First-principles data

When Y2AsO [R-3m] is calculated with DFT-r2SCAN, the free-carrier plasma frequency is 4.21 eV, the vF,rms is 6.00 ×10⁵ m/s, the ρλ is 17.4 ×10⁻¹⁶ Ω m², the plasma frequency along the direction where it is lowest is 3.72 eV, the maximum plasma energy ħω_p is 5.04 eV and the ρλ along the most favorable axis is 13.0 ×10⁻¹⁶ Ω m².